Simulation summary

Task: estimate the DFT-r2SCAN result for V12WAl3 [Pmmm].
Answer: DOS at the Fermi level (SOC included) 1.20 per eV per atom and E_coh with spin-orbit coupling 4.76 eV per atom

Task: estimate the DFT-r2SCAN result for Pt3Co [P-6m2, no. 187].
Answer: DOS at the Fermi level (SOC included) 0.99 per eV per atom and E_coh with spin-orbit coupling 5.06 eV per atom

Q: What does DFT-r2SCAN give for Zr4C2BiAs [P-6m2, no. 187]?
A: The DOS at the Fermi level (SOC included) is 0.48 per eV per atom.

Q: What does DFT-r2SCAN give for GaPt5Mg2 [Pbam, no. 55]?
A: The DOS at the Fermi level (SOC included) is 0.39 per eV per atom.

Q: What does DFT-r2SCAN give for PtNiZr4 [I422, no. 97]?
A: The DOS at the Fermi level (SOC included) is 1.00 per eV per atom and the E_coh with spin-orbit coupling is 5.92 eV per atom.

Task: estimate the DFT-r2SCAN result for ZnPtZr2 [P4/mmm, no. 123].
Answer: DOS at the Fermi level (SOC included) 0.76 per eV per atom and E_coh with spin-orbit coupling 5.10 eV per atom

Q: What does DFT-r2SCAN give for Sn3AuAs2 [Immm, no. 71]?
A: The DOS at the Fermi level (SOC included) is 0.42 per eV per atom.

Q: What does DFT-r2SCAN give for SnAuAg2 [I-4m2, no. 119]?
A: The DOS at the Fermi level (SOC included) is 0.21 per eV per atom.

Q: What does DFT-r2SCAN give for InPt2GdSi [P4/nmm, no. 129]?
A: The DOS at the Fermi level (SOC included) is 0.56 per eV per atom.

Q: What does DFT-r2SCAN give for PtNi2 [Immm, no. 71]?
A: The DOS at the Fermi level (SOC included) is 1.13 per eV per atom and the E_coh with spin-orbit coupling is 4.85 eV per atom.

Task: estimate the r2SCAN+rVV10 result for Bi8Se9 [R-3m, no. 166].
Answer: DOS at the Fermi level (SOC included) 0.09 per eV per atom

Q: What does r2SCAN+rVV10 give for Pb3Tl5Br12 [P-62m, no. 189]?
A: The DOS at the Fermi level (SOC included) is 0.67 per eV per atom.

Task: estimate the DFT-r2SCAN result for CaPdAgSn [F-43m].
Answer: DOS at the Fermi level (SOC included) 0.39 per eV per atom

Task: estimate the DFT-r2SCAN result for Ag3PtMg6 [P21/m, no. 11].
Answer: DOS at the Fermi level (SOC included) 0.28 per eV per atom

Q: What does DFT-r2SCAN give for Ir19Mg10B16 [I-43m, no. 217]?
A: The DOS at the Fermi level (SOC included) is 0.26 per eV per atom and the E_coh with spin-orbit coupling is 5.78 eV per atom.

Task: estimate the DFT-r2SCAN result for Au5Cu6Mn [Immm, no. 71].
Answer: DOS at the Fermi level (SOC included) 0.33 per eV per atom